HSE06 with spin–orbit coupling gives holes in the valence band of BaInGeF in P4/nmm, #129 a S (900 K, doping 1e+18 cm⁻³) of 14 μV K⁻¹, a S (900 K, doping 1e+19 cm⁻³) of 14 μV K⁻¹ and a S (900 K, doping 1e+21 cm⁻³) of 29 μV K⁻¹.
r2SCAN with spin–orbit coupling gives holes in the valence band of mercury(II) chromate in Cmcm, #63 a S (900 K, doping 1e+18 cm⁻³) of 798 μV K⁻¹, a S (900 K, doping 1e+19 cm⁻³) of 600 μV K⁻¹, a S (900 K, doping 1e+20 cm⁻³) of 403 μV K⁻¹ and a S (900 K, doping 1e+21 cm⁻³) of 215 μV K⁻¹.